DFT results

At the MACE-MPA-0 (machine-learned potential) level, trigonal PdAu2InBi (P3m1) shows a unit cell volume (10 atoms) of 253.1 Å³ and a volume per atom of 25.31 Å³.